Simulation summary

SrBiSe3 [P2_12_12_1, No. 19] | r²SCAN+rVV10 | energy above hull (E_hull): 0.0 meV per atom | cohesive energy (E_coh): 3.71 eV/atom | density: 6.32 g/cm³ | energy of formation including the spin-orbit interaction: -1.142 eV/atom
CsRbNpBr6 [P-31c] | r²SCAN+U | energy separation between the spin-up and spin-down valence band maxima: 0.19 eV | energy separation between the spin-up and spin-down conduction band minima: 0.79 eV
Mg2GeO4 [Imma, No. 74], lithium atom occupying a magnesium lattice site, 4e (0, 0.25, 0.64) | DD-RSH-CAM (remark: further charges may be stable) | (0/−1) level relative to the valence band maximum: 2.55 eV | (0/−1) level's depth below the conduction band minimum: 4.36 eV
TlP5 [Pmc2_1, No. 26], T = 300 K | r²SCAN | lattice thermal conductivity κL: 0.85 W/(m K) | κL (isotopically pure): 0.85 W/(m K) | κL at 100 nm grain size: 0.80 W/(m K) | phonon thermal diffusivity: 0.56 mm²/s | CV/V: 1.51 MJ/(m³ K) | Cv-weighted anharmonic phonon linewidth as % of frequency: 4.6
Ba3Bi2CdO9 [P-3m1, No. 164] | HSE | calculated Eg^SOC: 0.00 eV
Ca3ZnAl3Ge2 [P-62m, No. 189], neutral antisite aluminum on the germanium sublattice, 27-atom cell, μi = μi(pure element) | OFR2 (remark: doubtful: it includes the strain energy of another functional's geometry) | E_form: 1.0 eV
KGaHfCl6 [P-31c, No. 163] | r²SCAN+rVV10 shifted to the HSE06 gap | threshold energy for direct absorption of 1 per micrometer: 4.28 eV | calculated onset–gap separation (E_onset − E_gap): 0.33 eV | threshold energy for direct absorption of 10 per micrometer: 4.48 eV | α at 589 nm (direct transitions only): 0.00 per μm | photovoltaic efficiency limit of a 0.5 μm film from direct optical transitions: 0.0 %
Cu2MnO4 [I4_1/amd, No. 141] | r²SCAN+U (remark: elastically unstable) | density: 5.12 g/cm³